DFT results

Compound; Space group; Case; Method; Remark; Result
C11H12OS2; P-1; -; r2SCAN+rVV10; -; "shear modulus 4.6 GPa; Young's modulus 12.2 GPa; Poisson ratio 0.32; density 1.41 g/cm³; hydrostatic bulk modulus 10.4 GPa; universal anisotropy index 3.9"
NbCrN; P4/nmm; double counting: fixed, bands: pbesol, kelvin: 600; PBEsol+DMFT at 600 K with a fixed double counting; -; magnetic ions' share of the states at the poorer edge of the gap by DMFT, taken as 0 if there is no gap or a wide band sets it 0.00 %
L21 GaCrCo2; -; -; PBEsol; -; "plasma energy (carriers by spin, majority) 2.5 eV; states at Fermi level (carriers by spin, majority) 0.96 per eV per atom; electron phonon coupling lambda (carriers by spin, majority) 0.44; transport electron phonon coupling (carriers by spin, majority) 0.59; plasma energy (carriers by spin, minority) 0.50 eV; states at Fermi level (carriers by spin, minority) 0.023 per eV per atom"
MoW2Se2S4; P-6m2; sulfur-site fluorine, 2h position, fractional coordinates 1/3, 2/3, 0.41; r2SCAN+rVV10 with HSE06 band edges; -; "unpaired electrons (charge +1) 0.00; unpaired electrons (charge 0) 1; unpaired electrons (charge -1) 0.00"
Ce6Mg23C; Fm-3m; -; r2SCAN; -; "colour CIELAB (L*) 83; colour CIELAB (a*) 3; colour CIELAB (b*) -3; colour CIELAB (C*) 4"
Al4CoLaSi2; P4/mmm; -; r2SCAN; metallic, and in good metals electrons carry most of the heat; "bulk over shear modulus 1.50; longitudinal sound speed 6.76 km/s; transverse sound speed 4.02 km/s; mean sound speed 4.45 km/s; Debye temperature 512 K; minimum lattice thermal conductivity 1.2 W/(m K)"
Cs2LiFe3F12; R-3m; -; r2SCAN+U; -; electron mass (in the ab plane) 6.9 m_e
In4GaSb5; R3m; -; PET-MAD-S 1.6 (machine-learned potential); -; "elastic constant C44 20.11 GPa; Poisson's ratio (Hill average) 0.283; Vickers hardness (empirical estimate) 3.391 GPa; longitudinal speed of sound in a polycrystal 3.643 km/s; transverse speed of sound in a polycrystal 2.005 km/s; elastic Debye temperature 205.7 K"